DFT results

r2SCAN and r2SCAN+rVV10 run on ZnGaAlTe₃Se (space group P1) finished: refractive index for light polarized at θ = 65° from z and φ = −49° from x = 2.731, refractive index for light polarized at θ = 89° from z and φ = 41° from x = 2.804, refractive index for light polarized at θ = 25° from z and φ = 134° from x = 2.810
r2SCAN run on Na5Dy4Si4O16F (space group I-4) finished: n_o = 1.718, n_c = 1.732
r2SCAN run on AgAlP₂S₆ (space group C2) finished: refractive index for light polarized at θ = 1° from z and φ = 0° from x = 2.061, refractive index for light polarized along the a axis = 2.642, refractive index n_b (E ∥ b) = 2.645
r2SCAN run on YBi(PO₄)₂ (space group I4̄m2) finished: n_o = 1.835, n_c = 1.952